Simulation summary

[HSEsol] Ti3Pd3Ge2Si (P-62m, #189): calculated band gap = 0.00 eV
[r2SCAN] SrZn3Ti4O12 (Im-3, #204): calculated band gap = 2.35 eV
[r2SCAN] MnIrO4 (P2/m, #10), biaxial ε∥ = -2%, (100) plane (remark: doubtful): calculated band gap = 0.00 eV
[r2SCAN] Al2PN (R-3m, #166): calculated band gap = 2.42 eV
[HSE06] Mn3OF5 (P1): calculated band gap = 1.71 eV
[PBE0] SrPtSeO6 (P312, #149): calculated band gap = 4.81 eV
[HSE06] GdTm(PO4)2 (I-4m2, #119) (remark: 4f levels left out): calculated band gap = 7.87 eV
[r2SCAN] HfVZn2 (P-4m2, #115): calculated band gap = 0.00 eV
[B1WC] Be2HgZnSeTe3 (Pmm2): calculated band gap = 1.84 eV
[HSE06] Be4MgSe4Te (Imm2, #44): calculated band gap = 2.04 eV
[r²SCAN+rVV10] BiGaAl2S6 (C2/c, #15): calculated band gap = 2.43 eV
[r2SCAN] SmFeAl4 (P2_1/m, #11) (remark: 4f levels left out): calculated band gap = 0.00 eV
[r²SCAN+U] LiFePtO4 (Imma, #74): calculated band gap = 1.61 eV
[HSE06] Fr2H2Se (C2/c): calculated band gap = 3.20 eV
[HSE06] Hf4N3 (R3m, #160): calculated band gap = 0.00 eV
[HSE06] MgZrTi3S8 (R-3m, #166): calculated band gap = 0.20 eV